[DFT-LDA] NiW [P4/mmm, #123]: volume of the unit cell = 25.26 Å³, number of formula units Z = 1
[HSE] ScYLa2O6 [P-6m2, #187]: unit cell volume (10 atoms) = 195.1 Å³
[r²SCAN] Pd [Im-3m, #229]: volume of the unit cell (2 atoms) = 30.16 Å³
[r²SCAN+D4] P4S3I2 [R3m]: volume of the conventional unit cell (hexagonal axes, Z = 3) = 855.9 Å³
[r²SCAN+rVV10] Bi2PbNa [P4/mmm, #123]: unit cell volume = 117.8 Å³, number of atoms in the cell = 4, volume per atom = 29.44 Å³
[N12] PbSn4SeTe4 [I4mm]: volume of the conventional unit cell (20 atoms) = 633.7 Å³
[r²SCAN+rVV10] Zr2Si3Te [Cmcm]: cell volume = 469.0 Å³, number of atoms in the cell = 24
[r²SCANh] AlScO3 perovskite [Pnma, #62]: volume of the unit cell (Z = 4) = 184.4 Å³
[r²SCAN] wurtzite ZnSe [P63mc, #186]: unit cell volume = 90.56 Å³, number of atoms in the cell = 4, volume per atom = 22.64 Å³
[r²SCAN] Mo2P [I4/mcm, #140]: conventional cell volume = 167.7 Å³, number of atoms in the cell = 12
[r²SCAN] AuAgTe [C2/m, #12]: volume of the conventional unit cell (12 atoms) = 308.3 Å³, volume per atom = 25.69 Å³
[r²SCAN] Ti2Hf2CN3 [Pmm2, #25]: cell volume = 86.58 Å³, number of formula units Z = 1, volume per atom = 10.82 Å³